{"compound": "trigonal K2CaC2O6", "space_group": "P-3m1", "method": "r²SCAN", "formation enthalpy [eV/atom]": -2.15}
{"compound": "1T-tantalum carbosulfide", "space_group": "P-3m1", "method": "r²SCAN", "width of the transparency window above the lowest plasmon [eV]": 0.00, "hyperbolic window width ΔE [eV]": 1.14, "chroma in the L*a*b* color space": 10, "perceptual lightness L*": 59, "CIELAB red–green component": -2, "b* component in CIE L*a*b* color space": -9}
{"compound": "rhombohedral Ca3Mg3Sb4 (calcium magnesium antimonide)", "space_group": "R3m", "method": "r²SCAN", "D_calc [g cm⁻³]": 3.82, "cohesive energy per atom [eV/atom]": 3.07}
{"compound": "CoICl", "space_group": "I212121", "system": "double counting: following, kelvin: 600", "method": "PBEsol+DMFT at 600 K with no U on the anions, paramagnetic", "DMFT spectral gap in the paramagnetic state [eV]": 3.2, "largest long-time local moment (z component, paramagnetic DMFT) [μB]": 2.8, "max. local √⟨m_z²⟩ (DMFT) [μB]": 2.87}